First-principles data

According to r2SCAN, VSeS [P3m1] (remark: the magnetic order is undecided) has a magnetic moment per formula unit of 1.04 μB.